DFT results

Crystal; Symmetry; Theory; Result
Dy₄GaS₉Sb; Aea2; HSE06+D3; conventional cell volume (120 atoms) 2480 Å³
S₃Sb₄Te₃; Cm; PBEsol; "volume of the unit cell 551.0 Å³; number of formula units Z 2; volume per atom 27.55 Å³"
TaTiGeSi3; C2; PBEsol; "unit cell volume (Z = 2) 173.2 Å³; volume per atom 14.43 Å³"
ordered Mg₀.₅Zn₀.₅HfO₃; Pmc2₁; PBE; volume of the unit cell (20 atoms) 229.1 Å³
As₂KTa; I-42d; LDA; volume of the conventional unit cell (16 atoms) 509.9 Å³
Ca₂I₆InK; R3; PBEsol; "cell volume V (hexagonal axes) 1257 Å³; number of formula units Z 3; volume per atom 41.90 Å³"
Mg3Sb2; C2/m; PBEsol; cell volume V (10 atoms) 258.2 Å³
B₃HfRe₆; P6₃mc; r2SCAN; unit cell volume (20 atoms) 248.0 Å³
InBP2; R3m; PET-MAD-S 1.6 (machine-learned potential); "unit cell volume (hexagonal axes) 218.0 Å³; number of formula units Z 3"
GeTa; P2₁3; MACE-MPA-0 (machine-learned potential); "volume of the unit cell (8 atoms) 132.7 Å³; volume per atom 16.59 Å³"
Ge₂Mn₂Sm; I4/mmm; PBEsol; "unit cell volume 168.0 Å³; number of formula units Z 2"
Be2GaVO6; P-1; r2SCAN; unit cell volume (Z = 2) 175.4 Å³
As₃O₁₂SbSc₄; R3m; r2SCAN; "cell volume (hexagonal axes, 60 atoms) 876.5 Å³; volume per atom 14.61 Å³"
F₄Li₂Mn; Pmn2₁; PBE; "cell volume 198.0 Å³; number of atoms in the cell 14; volume per atom 14.14 Å³"
CaO₈Ti₄; P-1; r²SCAN+U; volume of the unit cell (13 atoms) 173.0 Å³
ordered W₀.₅Mo₀.₅Si₂; Cmmm; PBEsol; cell volume V (12 atoms) 159.8 Å³
N₅Nb₂TiZr₂; I4mm; PBEsol; "unit cell volume 216.6 Å³; number of formula units Z 2; volume per atom 10.83 Å³"
Cl₅Cs₃Ni; I4/mcm; r²SCAN+U+rVV10; "unit cell volume (Z = 4) 1197 Å³; volume per atom 33.25 Å³"
Li3BaHoO4; P21/m; r2SCAN; "conventional cell volume 248.9 Å³; number of atoms in the cell 18"
rutile GeO₂; P4₂/mnm; MACE-MPA-0 (machine-learned potential); "cell volume V 58.37 Å³; number of formula units Z 2"
Ir₂Nb; P4/mcc; r²SCAN+rVV10; cell volume V (Z = 10) 476.7 Å³
AlRh₂Ti; I4/mmm; PBEsol; volume of the unit cell (Z = 2) 110.8 Å³
Mo4Se5Te3; P3m1; r²SCAN+rVV10+SOC; unit cell volume (12 atoms) 268.9 Å³
ordered In₀.₅Ga₀.₅Se; P3m1; rev-vdW-DF2; "unit cell volume 218.3 Å³; number of atoms in the cell 8"
CoIrV; P6₃/mmc; MACE-MPA-0 (machine-learned potential); "unit cell volume (6 atoms) 75.19 Å³; volume per atom 12.53 Å³"
BaMoV2O8; P-3m1; r2SCAN; "volume of the unit cell 191.6 Å³; number of atoms in the cell 12"
M'-LuTaO4; P2/c; r2SCAN; cell volume V (12 atoms) 143.2 Å³
In2Sn; Fm-3m; PET-OMat-S (machine-learned potential); "unit cell volume 385.6 Å³; number of formula units Z 4"
AlS₂SeTeTlZn; P1; HSE06; "unit-cell volume 184.5 Å³; number of atoms in the cell 7"
rock salt LaN; -; r²SCAN+rVV10; "volume of the conventional unit cell 147.9 Å³; number of atoms in the cell 8"
wurtzite AlN; P63mc; PBE; "volume of the conventional unit cell 42.84 Å³; number of atoms in the cell 4"
TiVSi; P4/nmm; LDA; volume of the conventional unit cell (6 atoms) 82.54 Å³